| Formula | Space group | Case | Method | Result |
|---|---|---|---|---|
| NaLi2S | P-3m1 | element: Na, at: M | PBEsol, harmonic | ratio of the lowest phonon gap's upper edge to its lower (1 if there is no gap) by PBEsol 1; zero-point energy by PBEsol 43.7 meV per atom; vibrational entropy at 298 K by PBEsol 114.8 J/(mol K); lowest phonon at M (negative if imaginary) by PBEsol 55 cm⁻¹; mean frequency of Na's vibrations by PBEsol 82 cm⁻¹; mean force constant of Na by PBEsol 10 N/m |
| Li3Be4Si4 | I4/mmm, #139 | element: Li | PBEsol, harmonic | ratio of the lowest phonon gap's upper edge to its lower (1 if there is no gap) by PBEsol 1.03; zero-point energy by PBEsol 59.8 meV per atom; vibrational entropy at 298 K by PBEsol 217 J/(mol K); mean frequency of Li's vibrations by PBEsol 274 cm⁻¹; mean force constant of Li by PBEsol 33 N/m; root-mean-square displacement of Li along one axis at 0 K by PBEsol 0.1026 Å |
| K2Li2Th3P4 | P3m1, #156 | element: K | PBEsol, harmonic | ratio of the lowest phonon gap's upper edge to its lower (1 if there is no gap) by PBEsol 1.56; zero-point energy by PBEsol 36.3 meV per atom; vibrational entropy at 298 K by PBEsol 363 J/(mol K); mean frequency of K's vibrations by PBEsol 80 cm⁻¹; mean force constant of K by PBEsol 17 N/m |
| Li8Sb2Se | I4/mmm, #139 | - | PBEsol, harmonic | ratio of the lowest phonon gap's upper edge to its lower (1 if there is no gap) by PBEsol 1.21; zero-point energy by PBEsol 44.5 meV per atom; vibrational entropy at 298 K by PBEsol 297 J/(mol K); harmonic heat capacity at 298 K by PBEsol 241 J/(mol K) |
| KLa2CuTeS3 | Cmcm | element: Cu | PBEsol, harmonic | ratio of the lowest phonon gap's upper edge to its lower (1 if there is no gap) by PBEsol 1.08; zero-point energy by PBEsol 26.6 meV per atom; vibrational entropy at 298 K by PBEsol 312.8 J/(mol K); mean frequency of Cu's vibrations by PBEsol 102 cm⁻¹; mean force constant of Cu by PBEsol 49 N/m; root-mean-square displacement of Cu along one axis at 0 K by PBEsol 0.0569 Å |
| CsAlI4 | I-4, #82 | - | PBEsol, harmonic | ratio of the lowest phonon gap's upper edge to its lower (1 if there is no gap) by PBEsol 1.13; zero-point energy by PBEsol 18.1 meV per atom; vibrational entropy at 298 K by PBEsol 342.6 J/(mol K); harmonic heat capacity at 298 K by PBEsol 144.0 J/(mol K) |
| LiAcH3 | Pm-3m | - | PBEsol, harmonic | ratio of the lowest phonon gap's upper edge to its lower (1 if there is no gap) by PBEsol 2.71; zero-point energy by PBEsol 96.4 meV per atom; vibrational entropy at 298 K by PBEsol 80.5 J/(mol K); harmonic heat capacity at 298 K by PBEsol 76.0 J/(mol K) |
| Zr2TcH6 | I4/mmm, #139 | - | PBEsol, harmonic | ratio of the lowest phonon gap's upper edge to its lower (1 if there is no gap) by PBEsol 3.97; zero-point energy by PBEsol 158.3 meV per atom; vibrational entropy at 298 K by PBEsol 100.8 J/(mol K); harmonic heat capacity at 298 K by PBEsol 87.3 J/(mol K) |
| BaMg2Sb2 | I4/mmm, #139 | element: Ba | PBEsol, harmonic | ratio of the lowest phonon gap's upper edge to its lower (1 if there is no gap) by PBEsol 1.4; zero-point energy by PBEsol 25.0 meV per atom; vibrational entropy at 298 K by PBEsol 207.0 J/(mol K); harmonic heat capacity at 298 K by PBEsol 119.0 J/(mol K); mean frequency of Ba's vibrations by PBEsol 57 cm⁻¹; root-mean-square displacement of Ba along one axis at 298 K by PBEsol 0.148 Å |
| TbTl9 | Cmmm, #65 | - | PBEsol, harmonic | ratio of the lowest phonon gap's upper edge to its lower (1 if there is no gap) by PBEsol 1; zero-point energy by PBEsol 10.2 meV per atom; vibrational entropy at 298 K by PBEsol 607 J/(mol K) |
| TlRhSnBr6 | R3, #146 | - | PBEsol, harmonic | ratio of the lowest phonon gap's upper edge to its lower (1 if there is no gap) by PBEsol 1.16; zero-point energy by PBEsol 20.0 meV per atom; vibrational entropy at 298 K by PBEsol 436.5 J/(mol K) |
| HfTe | P-6m2, #187 | element: Te | PBEsol, harmonic | ratio of the lowest phonon gap's upper edge to its lower (1 if there is no gap) by PBEsol 1; zero-point energy by PBEsol 25.1 meV per atom; vibrational entropy at 298 K by PBEsol 75.4 J/(mol K); mean frequency of Te's vibrations by PBEsol 149 cm⁻¹; mean force constant of Te by PBEsol 180 N/m; root-mean-square displacement of Te along one axis at 0 K by PBEsol 0.0318 Å |
| CaBiO2Br | I4mm, #107 | - | PBEsol, harmonic | ratio of the lowest phonon gap's upper edge to its lower (1 if there is no gap) by PBEsol 1.2; zero-point energy by PBEsol 43.6 meV per atom; vibrational entropy at 298 K by PBEsol 153.5 J/(mol K); harmonic heat capacity at 298 K by PBEsol 108.5 J/(mol K) |
| Cr2UO6 | P-31m, #162 | - | PBEsol, harmonic | ratio of the lowest phonon gap's upper edge to its lower (1 if there is no gap) by PBEsol 1; zero-point energy by PBEsol 66.2 meV per atom; vibrational entropy at 298 K by PBEsol 160.2 J/(mol K); harmonic heat capacity at 298 K by PBEsol 172.8 J/(mol K) |
| ScAlGe | Cmcm, #63 | element: Ge | PBEsol, harmonic | ratio of the lowest phonon gap's upper edge to its lower (1 if there is no gap) by PBEsol 1; zero-point energy by PBEsol 37.9 meV per atom; vibrational entropy at 298 K by PBEsol 84.3 J/(mol K); mean frequency of Ge's vibrations by PBEsol 164 cm⁻¹; mean force constant of Ge by PBEsol 129 N/m; root-mean-square displacement of Ge along one axis at 0 K by PBEsol 0.0401 Å |
| La3HfSb5 | P63/mcm, #193 | - | PBEsol, harmonic | ratio of the lowest phonon gap's upper edge to its lower (1 if there is no gap) by PBEsol 1; zero-point energy by PBEsol 20.2 meV per atom; vibrational entropy at 298 K by PBEsol 385.2 J/(mol K) |
| Co4Be3B | Im-3m, #229 | element: B | PBEsol, harmonic | ratio of the lowest phonon gap's upper edge to its lower (1 if there is no gap) by PBEsol 1.12; zero-point energy by PBEsol 67.2 meV per atom; vibrational entropy at 298 K by PBEsol 139.2 J/(mol K); harmonic heat capacity at 298 K by PBEsol 152.8 J/(mol K); mean frequency of B's vibrations by PBEsol 358 cm⁻¹; root-mean-square displacement of B along one axis at 298 K by PBEsol 0.090 Å |
| CsIBr | I4/mmm, #139 | - | PBEsol, harmonic | ratio of the lowest phonon gap's upper edge to its lower (1 if there is no gap) by PBEsol 1.29; zero-point energy by PBEsol 11.6 meV per atom; vibrational entropy at 298 K by PBEsol 177.6 J/(mol K) |
| Tl2PdSnSe4 | I4/mcm, #140 | element: Tl | PBEsol, harmonic | ratio of the lowest phonon gap's upper edge to its lower (1 if there is no gap) by PBEsol 1.08; zero-point energy by PBEsol 20.1 meV per atom; vibrational entropy at 298 K by PBEsol 387.2 J/(mol K); mean frequency of Tl's vibrations by PBEsol 39 cm⁻¹; mean force constant of Tl by PBEsol 22 N/m; root-mean-square displacement of Tl along one axis at 0 K by PBEsol 0.0507 Å |
| Hf3Zr3N | R3, #146 | - | PBEsol, harmonic | ratio of the lowest phonon gap's upper edge to its lower (1 if there is no gap) by PBEsol 1.12; zero-point energy by PBEsol 35.0 meV per atom; vibrational entropy at 298 K by PBEsol 234.5 J/(mol K); harmonic heat capacity at 298 K by PBEsol 159.6 J/(mol K) |
| NaHgBi | F-43m | - | PBEsol, harmonic | ratio of the lowest phonon gap's upper edge to its lower (1 if there is no gap) by PBEsol 1.63; zero-point energy by PBEsol 17.2 meV per atom; vibrational entropy at 298 K by PBEsol 147.6 J/(mol K); harmonic heat capacity at 298 K by PBEsol 73.2 J/(mol K) |
| CsWTc2As3 | P21/m, #11 | - | PBEsol, harmonic | ratio of the lowest phonon gap's upper edge to its lower (1 if there is no gap) by PBEsol 1; zero-point energy by PBEsol 29.7 meV per atom; vibrational entropy at 298 K by PBEsol 254.8 J/(mol K) |
| Ca2TiGeO6 | R-3, #148 | - | PBEsol, harmonic | ratio of the lowest phonon gap's upper edge to its lower (1 if there is no gap) by PBEsol 1.17; zero-point energy by PBEsol 64.3 meV per atom; vibrational entropy at 298 K by PBEsol 196 J/(mol K) |
| TiNiB | Cmcm, #63 | - | PBEsol, harmonic | ratio of the lowest phonon gap's upper edge to its lower (1 if there is no gap) by PBEsol 1.35; zero-point energy by PBEsol 66.2 meV per atom; vibrational entropy at 298 K by PBEsol 57.0 J/(mol K) |
| TiTe | P-6m2, #187 | element: Te | PBEsol, harmonic | ratio of the lowest phonon gap's upper edge to its lower (1 if there is no gap) by PBEsol 1.24; zero-point energy by PBEsol 34.0 meV per atom; vibrational entropy at 298 K by PBEsol 62.0 J/(mol K); mean frequency of Te's vibrations by PBEsol 140 cm⁻¹; mean force constant of Te by PBEsol 167 N/m; root-mean-square displacement of Te along one axis at 0 K by PBEsol 0.0328 Å |
| CuPN2 | I-42d | - | PBEsol, harmonic | ratio of the lowest phonon gap's upper edge to its lower (1 if there is no gap) by PBEsol 1.05; zero-point energy by PBEsol 90.1 meV per atom; vibrational entropy at 298 K by PBEsol 64.0 J/(mol K) |
| NaTlBa2Te4 | I-42m, #121 | - | PBEsol, harmonic | ratio of the lowest phonon gap's upper edge to its lower (1 if there is no gap) by PBEsol 1; zero-point energy by PBEsol 15.7 meV per atom; vibrational entropy at 298 K by PBEsol 402.4 J/(mol K); harmonic heat capacity at 298 K by PBEsol 196.0 J/(mol K) |
| Li2NiH4 | I4/mmm, #139 | - | PBEsol, harmonic | ratio of the lowest phonon gap's upper edge to its lower (1 if there is no gap) by PBEsol 1.04; zero-point energy by PBEsol 123.3 meV per atom; vibrational entropy at 298 K by PBEsol 86.1 J/(mol K); harmonic heat capacity at 298 K by PBEsol 98.7 J/(mol K) |
| PtSe2 | Fd-3m, #227 | - | PBEsol, harmonic | ratio of the lowest phonon gap's upper edge to its lower (1 if there is no gap) by PBEsol 1.04; zero-point energy by PBEsol 30.4 meV per atom; vibrational entropy at 298 K by PBEsol 103.2 J/(mol K) |
| Nb4SnB2S | P-6m2, #187 | - | PBEsol, harmonic | ratio of the lowest phonon gap's upper edge to its lower (1 if there is no gap) by PBEsol 1.18; zero-point energy by PBEsol 57.1 meV per atom; vibrational entropy at 298 K by PBEsol 183.2 J/(mol K); harmonic heat capacity at 298 K by PBEsol 161.6 J/(mol K) |
| Mn2NH | P4/mmm, #123 | - | PBEsol, harmonic | ratio of the lowest phonon gap's upper edge to its lower (1 if there is no gap) by PBEsol 1.3; zero-point energy by PBEsol 80.5 meV per atom; vibrational entropy at 298 K by PBEsol 67.2 J/(mol K); harmonic heat capacity at 298 K by PBEsol 68.8 J/(mol K) |
| CsCl-type CaPd | Pm-3m | - | PBEsol, harmonic | ratio of the lowest phonon gap's upper edge to its lower (1 if there is no gap) by PBEsol 1.23; zero-point energy by PBEsol 22.9 meV per atom; vibrational entropy at 298 K by PBEsol 84.0 J/(mol K) |